Within r2SCAN+rVV10, C6H16N2S4W (space group P-1) is found to have a 2p-projected electron count per C site in the occupied bands of 3.0, a carbon 2p band centre (filled states only, valence band top at zero) of -5.38 eV, a 3p-projected electron count per S site in the occupied bands of 4.6 and a sulfur 3p band centre (filled states only, valence band top at zero) of -1.58 eV.